Computed values

Crystal, Symmetry, Case, Functional, Remark, Result
Ta₃Bi₇O₁₈, No. 1, -, HSE, -, calculated direct band gap 3.85 eV; calculated band gap including spin-orbit coupling 3.28 eV
Pd₂TlS₃, No. 166, -, r²SCAN, -, effective mass of holes in the a–b plane 2.3 mₑ; m_h* along c 0.33 mₑ
paramontroseite VO₂, No. 62, -, r²SCAN, -, saturation magnetisation μ_0M_s 0.37 T; spin polarisation P(E_F) 100 %
ordered Mg₀.₁₂₅Cd₀.₈₇₅Te, No. 216, -, r²SCAN, -, temperature coefficient of the valence band edge at 300 K (fixed lattice) 0.18 meV/K; shift of the valence band top due to zero-point vibrations in a fixed cell 26 meV; valence band edge shift at 300 K (fixed lattice) 69 meV
GaPdAgO₄, No. 74, -, r²SCAN, -, static k value 14.8
cubic MnSrO₃, -, (110)-oriented surface, r2SCAN+U, -, valence band maximum below the vacuum level 6.53 eV
MnB₂TiO₆, No. 148, "substitutional Al on the B site, 25% Al doping", DFT-LDA, -, total magnetic moment per cell 10 μ_B; maximum site-projected spin moment 4.441 μ_B
Cs8AlO4, Ibam, (100) surface, r²SCAN, -, workfunction 1.96 eV
AgCa₂Si₃, No. 70, -, r²SCAN, -, number of 4d electrons per silver atom in filled states 9.8; centre of gravity of the occupied Ag 4d states with respect to the Fermi energy -5.83 eV; number of 3p electrons per silicon atom in filled states 3.5; centre of gravity of the occupied Si 3p states with respect to the Fermi energy -3.14 eV
"Si-B-O-N glass (cation ratio Si:B = 88:12, N/(N+O) = 0.84)", -, -, r²SCAN, a learned potential made the glass, DC dielectric constant 7.566
Cr₂Li₅N₅, No. 2, -, r²SCAN, -, net magnetization 0.17 μB/atom
Au₃Ag₂Ba₂, No. 63, -, r²SCAN, -, reflectivity at 450 nm 43 %; reflectivity at 550 nm 52 %; reflectivity at 633 nm 56 %; reflectivity at 650 nm 56 %
YZnAsO, P4/nmm, electrons, r2SCAN with spin–orbit coupling, -, (S²σ/τ)_max at T = 300 K 25 ×10¹⁰ W/(m K² s); (S²σ/τ)_max at T = 600 K 76 ×10¹⁰ W/(m K² s); (S²σ/τ)_max at T = 900 K 130 ×10¹⁰ W/(m K² s)
InIrTaLi, No. 216, -, GGA-PBEsol, -, elastic stiffness coefficient c44 113.5 GPa; Poisson's ratio (Voigt–Reuss–Hill average) 0.300; longitudinal wave speed c_L in a polycrystal 4.666 km s⁻¹; transverse sound velocity v_t of the polycrystalline aggregate 2.492 km s⁻¹; θ_D^el 332.5 K
HfGeVO₆, No. 13, -, r2SCAN+U, -, net magnetization 0.00 μB/atom
RhPtCa₂O₆, No. 12, "(001)-oriented surface, O termination above Rh, from the bulk band edges", HSE, -, valence band maximum below the vacuum level 6.84 eV
Ca2In3Ga, P3m1, -, r²SCAN, -, bare Drude plasma energy 1.99 eV; lowest bare plasma energy over all polarisations 1.42 eV; lowest plasmon energy ħω_pl 11.84 eV; solar absorptance at zero transmittance 41 %; T_lum (film thickness 10 nm) 10 %; hyperbolic spectral bandwidth Δ(ħω) 0.00 eV
Hf2MnPd, Fm-3m, -, r²SCAN, -, plasma frequency ω_p 4.60 eV; rms Fermi velocity ⟨v_F²⟩^(1/2) 3.75 ×10⁵ m/s; ρ_0λ product 9.21 ×10⁻¹⁶ Ω m²
Au₆PtMg, No. 139, -, r²SCAN, -, bulk modulus B_0 148 GPa
Cd2Zn2S3Te, R3m, -2% biaxial strain in the (0001) plane, GGA-PBEsol, -, wavenumber of the lowest-lying optical phonon at the Brillouin zone centre (negative if imaginary) 20.28 cm-1
LaScHfIr2, I-4m2, -, r²SCAN, -, lightness in the CIE L*a*b* color space 75; CIELAB red-green coordinate a* -1; CIELAB b* 1; C*_ab 1
ZrTaN3, Pnma, -, r²SCAN, -, V_zz at the Zr nucleus -10.3 ×10²¹ V/m²; EFG asymmetry parameter η at the Zr site 0.43; magnitude of C_Q(Zr) 44.0 MHz; max. NQR freq. (Zr) 12.8 MHz; V_zz at the Ta nucleus 21.8 ×10²¹ V/m²; EFG asymmetry parameter η at the Ta site 0.91
CaLaYAg, P4mm, -, optPBE-vdW, -, ΔH_f -0.15 eV per atom
RbF4, P1, -, r²SCAN, -, ΔH_f -1.25 eV per atom